{"compound": "FeVO₄", "space_group": "C2/m", "method": "r2SCAN+U", "net moment [μB/formula unit]": 0.00}